HgLi$_{2}$S$_{3}$SeSi (space group P1)
functional: r2SCAN
unit cell volume (Z = 1): 173.7 Å³

zirconium titanium nitride ZrTi$_{2}$N$_{4}$ (space group Cmcm)
functional: PET-OMat-S (machine-learned potential)
unit cell volume: 294.3 Å³
number of atoms in the cell: 28
volume per atom: 10.51 Å³

β-N$_{4}$Si$_{3}$
functional: r2SCAN+rVV10
volume of the unit cell (14 atoms): 145.1 Å³

CSi (space group P3m1)
functional: PBE
volume of the conventional unit cell: 65.46 Å³
number of formula units Z: 3

BiIn$_{3}$S$_{6}$Sb$_{2}$ (space group Cm)
functional: vdW-DF2
unit cell volume (24 atoms): 722.4 Å³

Li2ReP (space group P4/nmm)
functional: r2SCAN
cell volume V: 99.68 Å³
number of formula units Z: 2

sodium antimonide Na$_{3}$Sb (space group Pmm2)
functional: PBEsol
unit-cell volume (Z = 1): 111.8 Å³
volume per atom: 27.96 Å³

BrCaCl (space group P2/m)
functional: r2SCAN
unit cell volume: 185.9 Å³
number of atoms in the cell: 6

nickel aluminum phosphide Ni$_{12}$AlP$_{3}$ (space group P4/mmm)
functional: HSEsol
unit cell volume: 161.8 Å³
number of atoms in the cell: 16

NaIF (space group I4/mmm)
functional: HSE06
volume of the unit cell: 292.7 Å³
number of formula units Z: 4

Ti5Al11 (space group P4mm)
functional: r2SCAN
cell volume V (16 atoms): 250.4 Å³

CaCo4O5 (space group P21)
functional: r2SCAN+U
unit cell volume: 256.6 Å³
number of atoms in the cell: 20

sodium gallium arsenide Na$_{3}$GaAs$_{2}$ (space group Ibam)
functional: r2SCAN+rVV10
unit cell volume (Z = 4): 568.6 Å³

WTiO4 (space group P21212)
functional: PBEsol
volume of the conventional unit cell (12 atoms): 128.3 Å³

zirconium nickel antimonide ZrNiSb (space group Cmcm)
functional: r2SCAN+D3(BJ)
unit cell volume (12 atoms): 245.3 Å³

zirconium nickel germanide Zr$_{8}$Ni$_{3}$Ge (space group P422)
functional: r2SCAN+rVV10
cell volume V: 223.7 Å³
number of atoms in the cell: 12
volume per atom: 18.64 Å³